First-principles data

r2SCAN gives Zn₃Cr₄Zr₂N₃ [C2/c] an E_above_hull of 118 meV atom⁻¹, an E_coh of 4.40 eV/atom, a density of states at the Fermi level of 0.35 per eV per atom, a band-structure Sommerfeld coefficient γ_band of 10.0 mJ/(mol K²) and a crystal density of 6.89 g/cm3.

r2SCAN predicts that OsCdMg₂O₆ [R3] has an E_above_hull of 36 meV atom⁻¹, an E_coh of 4.83 eV/atom, a density of states at the Fermi level of 0.29 per eV per atom, a band-structure Sommerfeld coefficient γ_band of 6.9 mJ/(mol K²), a crystal density of 6.60 g/cm3 and a heat of formation with spin-orbit effects included of -1.866 eV/atom.

PBEsol+DMFT predicts that Ga₅IrFe₄ [P4/mmm] has a coefficient of the T-linear term in the electronic heat capacity of 51.88 mJ/(mol K²).

r2SCAN gives Hf3Ir5B2 [P4/mbm] an E_above_hull of 83 meV atom⁻¹, an E_coh of 7.60 eV/atom, a density of states at the Fermi level of 0.23 per eV per atom, a band-structure Sommerfeld coefficient γ_band of 5.5 mJ/(mol K²), a crystal density of 17.51 g/cm3 and a heat of formation with spin-orbit effects included of -0.885 eV/atom.

r2SCAN+U predicts that AlNiLa₂O₆ [C2/m] has a phonon entropy S_ph(50 K) of 12 J/(mol K), a phonon entropy S_ph(100 K) of 47 J/(mol K), a phonon entropy S_ph(200 K) of 129 J/(mol K), a phonon entropy S_ph(298 K) of 199 J/(mol K), a phonon entropy S_ph(600 K) of 352 J/(mol K) and a phonon entropy S_ph(1000 K) of 474 J/(mol K).

PBEsol+DMFT predicts that Ni5Ge [Cmmm] has a coefficient of the T-linear term in the electronic heat capacity of 31.704 mJ/(mol K²).

r2SCAN+U+rVV10 predicts that VCsI₃ [P6₃/mmc] has an isochoric molar heat capacity at 50 K of 77.5 J/(mol K), an isochoric molar heat capacity at 100 K of 105.5 J/(mol K), an isochoric molar heat capacity at 200 K of 119.0 J/(mol K), an isochoric molar heat capacity at 298 K of 122.0 J/(mol K), an isochoric molar heat capacity at 600 K of 124.0 J/(mol K) and an isochoric molar heat capacity at 1000 K of 124.5 J/(mol K).

PBEsol+DMFT gives VCrIr3Ni3 [P-6m2] a coefficient of the T-linear term in the electronic heat capacity of 37.056 mJ/(mol K²).

r2SCAN gives Al₃MnSc₂ [R3̄m] an E_above_hull of 0.0 meV atom⁻¹, an E_coh of 4.18 eV/atom, a density of states at the Fermi level of 0.58 per eV per atom, a band-structure Sommerfeld coefficient γ_band of 8.16 mJ/(mol K²) and a crystal density of 3.53 g/cm3.

PBEsol+DMFT gives Ni₄PdCo [P3m1] (+2.4% uniaxial strain along [11-20]) a coefficient of the T-linear term in the electronic heat capacity of 120.72 mJ/(mol K²).

r2SCAN predicts that FeNb₂ [I4/mcm] has an E_above_hull of 77 meV atom⁻¹, an E_coh of 5.79 eV/atom, a density of states at the Fermi level of 0.84 per eV per atom, a band-structure Sommerfeld coefficient γ_band of 5.94 mJ/(mol K²) and a crystal density of 8.40 g/cm3.

r2SCAN predicts that alpha-ZrBa₂F₈ has an isochoric molar heat capacity at 50 K of 59 J/(mol K), an isochoric molar heat capacity at 100 K of 128 J/(mol K), an isochoric molar heat capacity at 200 K of 207 J/(mol K), an isochoric molar heat capacity at 298 K of 239 J/(mol K), an isochoric molar heat capacity at 600 K of 264 J/(mol K) and an isochoric molar heat capacity at 1000 K of 271 J/(mol K).

r2SCAN+rVV10 predicts that MnCe₃Rb₄S₈ [R3̄m] has an E_above_hull of 34 meV atom⁻¹, an E_coh of 4.64 eV/atom, a density of states at the Fermi level of 0.93 per eV per atom, a band-structure Sommerfeld coefficient γ_band of 35.0 mJ/(mol K²) and a crystal density of 4.01 g/cm3.

r2SCAN gives Ir₂Ni [I4/mmm] an E_above_hull of 55 meV atom⁻¹, an E_coh of 6.26 eV/atom, a density of states at the Fermi level of 1.00 per eV per atom, a band-structure Sommerfeld coefficient γ_band of 7.08 mJ/(mol K²), a crystal density of 18.8 g/cm3 and a heat of formation with spin-orbit effects included of 0.029 eV/atom.

PBEsol predicts that Al₂CuRu [Fm3̄m] has a lowest optical-branch frequency at the BZ center (negative for an imaginary mode) of 156.6 cm⁻¹, a mean linear expansion coefficient α at room temperature of 11.19 ×10⁻⁶ K⁻¹, a Gruneisen gamma at room temperature of 2.029, a C_p at room temperature of 93.16 J/(mol K) and an entropy at 298.15 K of 113.32 J/(mol K).

r2SCAN gives NiCeAs₂ [I4/mmm] an E_above_hull of 47 meV atom⁻¹, an E_coh of 4.57 eV/atom, a density of states at the Fermi level of 1.00 per eV per atom, a band-structure Sommerfeld coefficient γ_band of 9.48 mJ/(mol K²) and a crystal density of 7.49 g/cm3.